First-principles data

When Cd4TeSe3 [#215] is calculated with BLYP, the unit-cell volume is 260.7 Å³ and the number of atoms in the cell is 8.

We ran HSE06 on Ti6Ge2Pt [#189] and found that its volume of the unit cell (Z = 1) is 146.2 Å³ and its volume per atom is 16.24 Å³.

When Pb2STe [Pmn21] is calculated with LDA, the cell volume V (8 atoms) is 236.6 Å³.

When Cu3NbSe3Te [R3m] is calculated with vdW-DF-C09, the cell volume V (hexagonal axes) is 541.8 Å³ and the number of atoms in the cell is 24.